Formula; Space group; Case; Theory; Cleavage energy Ecl [J/m2]
SbS2; C2/m; free-standing 2D crystal, 2-layer; r²SCAN+rVV10; 0.40